formula & method & remark & result \\
\hline
bilayer with LaOBr on top of SiH & r2SCAN+rVV10 with HSE06 band edges & - & band offset CBM(LaOBr) − CBM(SiH) 0.275 eV \\
bilayer with MoS$_{2}$ on top of MoTeSe & r2SCAN+rVV10 with HSE06 band edges & - & band offset CBM(MoS$_{2}$) − CBM(MoTeSe) 0.022 eV \\
GaSe on antimonene & r2SCAN+rVV10 with HSE06 band edges & - & band offset CBM(GaSe) − CBM(antimonene) 0.038 eV \\
bilayer with MgCl$_{2}$ on top of GeSe & r2SCAN+rVV10 with HSE06 band edges & - & band offset CBM(MgCl$_{2}$) − CBM(GeSe) 1.39 eV \\
bilayer with WSe$_{2}$ on top of Mo$_{x}$W$_{1-x}$Se$_{2}$ (x = 0.25) & r2SCAN+rVV10 with HSE06 band edges & - & band offset CBM(WSe$_{2}$) − CBM(Mo$_{0.25}$W$_{0.75}$Se$_{2}$) 0.069 eV \\
bilayer with PtSTe on top of GaSe & r2SCAN+rVV10 with HSE06 band edges & - & band offset CBM(PtSTe) − CBM(GaSe) -0.385 eV \\
AlOCl on GeI2 & r2SCAN+rVV10 with HSE06 band edges & - & band offset CBM(AlOCl) − CBM(GeI$_{2}$) 2.19 eV \\
bilayer with PtTeSe on top of MoSTe & r2SCAN+rVV10 with HSE06 band edges & unreliable, as it has next to no gap & band offset CBM(PtTeSe) − CBM(MoSTe) -1.03 eV \\
bilayer with HfSe$_{2}$ on top of PtTeSe & r2SCAN+rVV10 with HSE06 band edges & - & band offset CBM(HfSe$_{2}$) − CBM(PtTeSe) -0.222 eV \\
bilayer with MoSTe on top of Mo$_{x}$W$_{1-x}$S$_{2}$ (x = 0.25) & r2SCAN+rVV10 with HSE06 band edges & - & band offset CBM(MoSTe) − CBM(Mo$_{0.25}$W$_{0.75}$S$_{2}$) 0.606 eV \\
bilayer with WTeSe on top of Mo$_{x}$W$_{1-x}$Se$_{2}$ (x = 0.75) & r2SCAN+rVV10 with HSE06 band edges & - & band offset CBM(WTeSe) − CBM(Mo$_{0.75}$W$_{0.25}$Se$_{2}$) -0.148 eV \\
WTeS on Mo0.25W0.75Se2 & r2SCAN+rVV10 with HSE06 band edges & - & band offset CBM(WTeS) − CBM(Mo$_{0.25}$W$_{0.75}$Se$_{2}$) -0.764 eV \\